First-principles data

Formula, Symmetry, Theory, Result
hexagonal diplatinum silicide, -, DFT (PBEsol), unit cell volume (9 atoms) 128.8 Å³
Au4Sn2Bi3, C2/m, DFT (PBEsol), unit cell volume 439.5 Å³; number of formula units Z 2
TiHfSb, "I4mm, No. 107", r2SCAN meta-GGA, unit cell volume (Z = 2) 119.9 Å³
Fe9CoPd2, "P4/mmm, No. 123", EAM (force field), unit cell volume 144.8 Å³; number of atoms in the cell 12